First-principles data

Sc2Rh5InB2 (P4/mbm) / r2SCAN / K0 200 GPa
Bi2In2Pd3 (R-3m) / r²SCAN+rVV10 / shear modulus μ 21.6 GPa / Young modulus 58.0 GPa / Poisson's ratio σ 0.34 / volumetric mass density 10.6 g/cc / bulk modulus −V(∂P/∂V) 51.7 GPa / A^U 0.97
zinc-blende aluminium arsenide (F-43m) / TASK / calculated Eg,dir^TASK − Eg,fund^TASK 1.35 eV
OsGe (P213) / MS1 / ΔEf 0.1 eV/atom
MgZn2-type EuMg2(10-10), 10.8 Å thick / PBEsol / surface energy σ 0.7 J m⁻²
La3PS2 (Immm) / r²SCAN+rVV10 / average volume of lanthanum atoms by Bader partitioning 22.5 Å^3 / average volume of phosphorus atoms by Bader partitioning 31.5 Å^3 / average volume of sulfur atoms by Bader partitioning 28.7 Å^3
VRh (P4/mmm) / PET-OMat-S (machine-learned potential) / polycrystalline shear modulus in the Voigt-Reuss-Hill approximation 94.23 GPa / aggregate Young's modulus Y (VRH) 246.3 GPa / elastic stiffness coefficient c11 374.9 GPa / elastic stiffness coefficient c12 92.72 GPa / elastic stiffness coefficient c13 163.4 GPa / elastic stiffness coefficient c33 322.7 GPa
SnPt2Ce (P63/mmc) / r2SCAN / 5d-projected electron count per Ce site in the occupied bands 2.3 / band center ε_5d − EF of occupied Ce states -2.96 eV / 4f-projected electron count per Ce site in the occupied bands 1.1 / band center ε_4f − EF of occupied Ce states -0.53 eV / 5d-projected electron count per Pt site in the occupied bands 9.0 / band center ε_5d − EF of occupied Pt states -3.40 eV
CoAsP (P21/c) / r2SCAN / 3d-projected electron count per Co site in the occupied bands 7.9 / barycentre of the filled part of the Co 3d band referenced to the valence band edge Ev -2.12 eV / 4s-projected electron count per As site in the occupied bands 1.7 / barycentre of the filled part of the As 4s band referenced to the valence band edge Ev -10.87 eV / 4p-projected electron count per As site in the occupied bands 3.4 / barycentre of the filled part of the As 4p band referenced to the valence band edge Ev -3.55 eV
Au3AgBa2Sb4 (P-4m2) / r²SCAN+rVV10 / density of states at the Fermi energy including spin-orbit interaction 0.37 per eV per atom
Sm2SCl4 (C2/c), electrons / HSE06 / Seebeck coefficient α for a doping density of 1e+18/cm³ at 900 K -780 uV/K / Seebeck coefficient α for a doping density of 1e+19/cm³ at 900 K -582 uV/K / Seebeck coefficient α for a doping density of 1e+20/cm³ at 900 K -384 uV/K / Seebeck coefficient α for a doping density of 1e+21/cm³ at 900 K -185 uV/K
Ag2NiAlF7 (Imma) / r²SCAN+U shifted to the HSE06 gap / photon energy hν at the 1 per micron onset of direct absorption 5.00 eV / calculated absorption edge offset above Eg 1.06 eV / photon energy hν at the 10 per micron onset of direct absorption 7.19 eV / coefficient of direct absorption for 589 nm light 0.00 per μm / photovoltaic efficiency limit of a 0.5 μm film from direct optical transitions 0.0 %